{"compound": "tetragonal AgMn2InTe4", "space_group": "I-42m", "system": "(001) biaxial strain, ε = +1.5%", "method": "r2SCAN+SOC", "largest spin moment on one atom [μB]": 4.368, "largest orbital moment on one atom, in size [μB]": 0.017}
{"compound": "SrCaZr10Bi2N5", "space_group": "Imm2", "system": "compare: mixture", "method": "BEEF-vdW against the same mixture relaxed again", "energy in BEEF-vdW above the mixture of its competing phases [meV per atom]": 35}
{"compound": "orthorhombic CaNiO2", "space_group": "Cmcm", "method": "LDA", "magnetic moment [μB/atom]": 0.10}
{"compound": "hexagonal YLuAl6", "space_group": "P-6m2", "method": "PBEsol+SOC", "remark": "doubtful", "density of states within about 0.2 eV of the Fermi level [states/eV per atom]": 0.332}
{"compound": "TaNbFe", "space_group": "Fmmm", "method": "PBEsol", "remark": "without LO-TO splitting", "highest zone-center phonon [cm-1]": 301}
{"compound": "trigonal ZrTi3Sb2P2", "space_group": "P3m1", "method": "r2SCAN", "resistivity at 300 K (a) [μΩ cm]": 36, "resistivity at 300 K (c) [μΩ cm]": 40}
{"compound": "tetragonal In2AsP", "space_group": "P-4m2", "system": "electron carriers", "method": "HSE06 + spin-orbit coupling", "highest power factor over relaxation time (300 K) [×10¹⁰ W/(m K² s)]": 0.90, "highest power factor over relaxation time (600 K) [×10¹⁰ W/(m K² s)]": 2.5, "highest power factor over relaxation time (900 K) [×10¹⁰ W/(m K² s)]": 4.5}
{"compound": "Sn5SSe3Te", "space_group": "R3m", "system": "-1.5% uniaxial strain along [0001]", "method": "PBEsol", "lowest optical phonon at the zone centre (negative if imaginary) [cm⁻¹]": 22.37}
{"compound": "trigonal TlAlGeO4", "space_group": "P31c", "method": "r2SCAN", "field gradient Vzz (Tl) [×10²¹ V/m²]": -3.53, "field gradient's asymmetry (Tl)": 0.00, "field gradient Vzz (Al) [×10²¹ V/m²]": 0.43, "field gradient's asymmetry (Al)": 0.00, "quadrupole coupling size (Al) [MHz]": 1.51, "highest NQR line (Al) [MHz]": 0.452}
{"compound": "rhombohedral Hf2Ti2Ru", "space_group": "R-3m", "method": "r2SCAN", "volume [Å³/atom]": 18.0}
{"compound": "IrBi2", "space_group": "P21/c", "system": "(100) surface, ending in Bi over Ir", "method": "r2SCAN+rVV10", "outer atoms move out from slab middle (Bi) [Å]": -0.07}
{"compound": "monoclinic Tb4N2Se3", "space_group": "C2/m", "system": "T = 600 K", "method": "r2SCAN", "lattice thermal conductivity within one 100 nm grain (a) [W/(m K)]": 1.4, "lattice thermal conductivity within one 100 nm grain (b) [W/(m K)]": 2.6, "lattice thermal conductivity within one 100 nm grain (c) [W/(m K)]": 1.5}
{"compound": "amorphous Al2SiO5", "system": "substitutional zinc on the aluminum site", "method": "HSE06", "remark": "this method failed its lab check; a learned potential made the glass; HSE06 spreads holes too much in silica; the carrier often lies away from the defect", "standard deviation over sites of the transition level above valence band (0/-1) [eV]": 0.33}
{"compound": "trigonal Mn2PdTe6", "space_group": "P-31m", "method": "r2SCAN + spin-orbit coupling", "orbital moments (spins along c, Mn) [μB]": 0.054, "orbital moments (spins along [1 −1 0], Mn) [μB]": 0.047}
{"compound": "Mn2TiSi", "space_group": "Fm-3m", "method": "the study of a magnetic slab (r2SCAN)", "rise of the most magnetic element's moment at the face [μB]": 0.92}
{"compound": "cubic Mg3Cr2Si3O12", "space_group": "Ia-3d", "method": "HSE06", "calculated least direct gap [eV]": 5.59}
{"compound": "monoclinic SrCuSbOSe2", "space_group": "P21/m", "method": "r2SCAN", "electron Frohlich coupling": 1.67, "electron polaron binding [meV]": 40, "mean longitudinal polar phonon [meV]": 23}
{"compound": "orthorhombic Cs2PbF5", "space_group": "Immm", "method": "r2SCAN", "reflectance (450 nm) [%]": 5, "reflectance (550 nm) [%]": 4, "reflectance (633 nm) [%]": 5, "reflectance (650 nm) [%]": 5}
{"compound": "tetragonal Ca4Be3(SeO4)F12", "space_group": "P-4m2", "method": "r2SCAN+rVV10", "energy above competing phases [meV/atom]": 11}
{"compound": "monoclinic Pb3V4O3F19", "space_group": "Cc", "method": "r2SCAN+U", "magnetic moment [μB/atom]": 0.03}
{"compound": "Cd2HgSeTe2", "space_group": "Imm2", "method": "PET-MAD-S 1.6 (machine-learned potential)", "bulk modulus [GPa]": 49}
{"compound": "La5Rh2Ga", "space_group": "I4/mcm", "method": "r2SCAN", "states at the Fermi level per eV per atom of its element (La 5d)": 0.95, "states at the Fermi level per eV per atom of its element (La 4f)": 0.11, "states at the Fermi level per eV per atom of its element (Rh 4d)": 0.27, "states at the Fermi level per eV per atom of its element (Ga 4s)": 0.028, "states at the Fermi level per eV per atom of its element (Ga 4p)": 0.69}
{"compound": "tetragonal MgHfN2", "space_group": "I41/amd", "system": "+2.4% [100] uniaxial strain", "method": "r2SCAN", "energy relative to the unstrained cell [meV/atom]": 6.901, "uniaxial stress, positive in tension [GPa]": 8.198}
{"compound": "triclinic C12H25NO13", "space_group": "P1", "method": "r2SCAN+rVV10", "electron density of states mass [m_e]": 17, "effective density of conduction states at 300 K [per cm³]": 1.8e+21, "distance to the next conduction band [eV]": 0.86, "hole mass [m_e]": 7.8, "hole density of states mass [m_e]": 6.9, "effective density of valence states at 300 K [per cm³]": 4.6e+20}
{"compound": "tetragonal Ba2Pd4AgSn3", "space_group": "P-4m2", "method": "r2SCAN", "absorption of a small sphere in water (400 to 700 nm) [μm²/μm³]": 31, "absorption of a small sphere in water (700 to 1350 nm) [μm²/μm³]": 7.0}
{"compound": "monolayer α-In2Se3 (octahedral In down) on Au(100)", "method": "r2SCAN+rVV10", "unrelaxed work of separation [J/m²]": 0.788, "spacing [Å]": 2.44, "work function of the contact [eV]": 5.174, "change of vacuum level on adding the sheet [eV]": -1.266}
{"compound": "BaPdSn3", "space_group": "I4mm", "system": "119Sn Mössbauer spectrum", "method": "r2SCAN", "mean isomer shift against CaSnO3 or SnO2 [mm/s]": 2.23}
{"compound": "cubic CaF2", "system": "calcium divacancy (V_Ca–V_Ca)", "method": "r2SCAN", "remark": "the host may rearrange around v_Ca–v_Ca(-1); the host may rearrange around v_Ca(0)", "binding energy (positive if they attract) (v_Ca(-1) + v_Ca(0) → v_Ca–v_Ca(-1)) [eV]": 1.16}
{"compound": "monoclinic Sr2Au2Ge", "space_group": "C2/m", "method": "r2SCAN", "unscreened plasma energy of free electrons [eV]": 2.40, "least unscreened plasma energy over polarisations [eV]": 1.20, "lowest plasmon [eV]": 3.41, "width of clear window above plasmon [eV]": 0.00, "plasmonic quality −ε1/ε2 at 633 nm": 0.31, "sunlight absorbed by an opaque piece [%]": 46}
{"compound": "BeNiHfS4", "space_group": "P4122", "method": "r2SCAN+rVV10", "formation energy [eV/atom]": -1.18}
{"compound": "orthorhombic IrPd5", "space_group": "Cmmm", "method": "r2SCAN", "resistivity times mean free path along worst axis [×10⁻¹⁶ Ω m²]": 8.57, "spin polarisation of current [%]": -1}
{"compound": "monoclinic CsK2PuBr6", "space_group": "P21/c", "method": "r2SCAN+U", "magnetic moment [μB/atom]": 0.50}